CuGa5S8 (P-42m, no. 111) by PET-OMat-S+D3(BJ) (machine-learned potential) => volume of the unit cell 282.5 Å³, number of atoms in the cell 14, volume per atom 20.18 Å³
BaRuAs (P4/nmm, no. 129) by HISS => volume of the unit cell (Z = 2) 173.0 Å³
PtAuIn2 (P-3m1, no. 164) by DFT-r2SCAN => volume of the unit cell 85.49 Å³, number of formula units Z 1
Ag4SeO5 (I4/m) by DFT-r2SCAN => volume of the unit cell (Z = 2) 251.5 Å³
Ca2PtN2 (Immm, no. 71) by DFT-r2SCAN => volume of the unit cell 149.6 Å³, number of formula units Z 2
ZrNb3N4 (Pm-3m) by DFT-PBE => volume of the unit cell 88.84 Å³, number of atoms in the cell 8
BaPbHfNbO6 (P4/nmm, no. 129) by DFT-r2SCAN => volume of the unit cell 277.7 Å³, number of formula units Z 2
NdSbTe (P4/nmm, no. 129) by r²SCAN+rVV10 => volume of the unit cell 178.2 Å³, number of formula units Z 2, volume per atom 29.70 Å³
Ti3Ir2NiAl3 (P-62m, no. 189) by DFT-PBEsol => volume of the unit cell 130.5 Å³, number of atoms in the cell 9
Ba2Pd3Zn14 (R3m, no. 160) by DFT-r2SCAN => volume of the unit cell (hexagonal axes) 977.5 Å³, number of formula units Z 3
SrZrTeO6 (P312, no. 149) by r²SCAN+rVV10 => volume of the unit cell 132.0 Å³, number of formula units Z 1
Rb2Ti4O9 (rubidium tetratitanate) (C2/m, no. 12) by r²SCANh => volume of the unit cell (Z = 4) 832.2 Å³
Ba2CdAs2 (Cmc21) by DFT-PBEsol => volume of the unit cell 628.5 Å³, number of formula units Z 4
TaAuPtPd (I-4m2, no. 119) by SevenNet-0 (machine-learned potential) => volume of the unit cell 129.9 Å³, number of atoms in the cell 8
RaMgAcTaO6 (P21/m, no. 11) by DFT-r2SCAN => volume of the unit cell (Z = 2) 273.6 Å³
MgScAuPt (P4mm, no. 99) by rSCAN => volume of the unit cell 71.00 Å³, number of atoms in the cell 4
SiGe5 (P21, no. 4) by PET-MAD-S 1.6 (machine-learned potential) => volume of the unit cell (Z = 2) 244.4 Å³
Ba3Sr2Sc4NbO13 (P2/m, no. 10) by DFT-r2SCAN => volume of the unit cell 340.6 Å³, number of atoms in the cell 23
InGaAsSb (I-4m2, no. 119) by DFT-PBE => volume of the unit cell 953.0 Å³, number of formula units Z 8
Se2SiO6 (P21/c, no. 14) by DFT (LDA) => volume of the unit cell 223.1 Å³, number of formula units Z 2, volume per atom 12.39 Å³
Ga3AlAsN3 (Pm, no. 6) by DFT-r2SCAN => volume of the unit cell 109.7 Å³, number of formula units Z 1
Ag3NbSe4 (P-43m, no. 215) by r²SCAN+rVV10 => volume of the unit cell (Z = 1) 229.9 Å³
Sr4Zr3O10 (I4/mmm, no. 139) by MACE-MPA-0 (machine-learned potential) => volume of the unit cell (34 atoms) 518.8 Å³
MnCu14Sn (P4/mmm) by DFT-r2SCAN => volume of the unit cell 197.1 Å³, number of atoms in the cell 16